Computed values

When Al<sub>3</sub>C<sub>3</sub>Mo<sub>2</sub>Nb<sub>4</sub> [No. 15] is calculated with DFT-r2SCAN, the cell volume V is 674.9 Å³ and the number of formula units Z is 4.
When In2CF2 [P-3m1] is calculated with DFT (LDA), the conventional cell volume (Z = 1) is 62.83 Å³.
When CdMn2ZnS4 [Pm] is calculated with DFT-PBE (remark: not the ground state), the volume of the unit cell is 180.6 Å³, the number of formula units Z is 1 and the volume per atom is 22.58 Å³.
We ran DFT-r2SCAN on PtRhSn<sub>4</sub> [No. 123] and found that its cell volume V (Z = 1) is 131.2 Å³.
We ran r2SCAN+D3(BJ) on Ga<sub>4</sub>SeTe<sub>3</sub> [No. 6] and found that its unit-cell volume is 232.3 Å³, its number of formula units Z is 1 and its volume per atom is 29.04 Å³.
When Ba<sub>3</sub>NSb [No. 160] is calculated with r2SCAN+rVV10, the unit cell volume (hexagonal axes) is 492.0 Å³ and the number of formula units Z is 3.
We ran PET-OMat-S+D3(BJ) (machine-learned potential) on Mg<sub>5</sub>S<sub>3</sub>Se<sub>3</sub>Zn [No. 146] and found that its cell volume V (hexagonal axes, Z = 3) is 845.3 Å³.
When silicon disulfide (SiS<sub>2</sub>) [No. 14] is calculated with r2SCAN+rVV10, the unit-cell volume is 1170 Å³ and the number of atoms in the cell is 48.
When ClGaSe [No. 58] is calculated with DFT-r2SCAN, the conventional cell volume (12 atoms) is 319.0 Å³.
We ran r2SCAN+U on Nd<sub>2</sub>NiO<sub>6</sub>Pt [No. 14] and found that its unit-cell volume (20 atoms) is 243.4 Å³.
We ran PET-OMAD-S (machine-learned potential) on Al<sub>2</sub>Ru<sub>3</sub>Ti [No. 164] and found that its volume of the conventional unit cell is 80.80 Å³, its number of formula units Z is 1 and its volume per atom is 13.47 Å³.
When Ni<sub>3</sub>ZnZr<sub>2</sub> [No. 194] is calculated with DFT-r2SCAN, the unit-cell volume (Z = 2) is 171.5 Å³.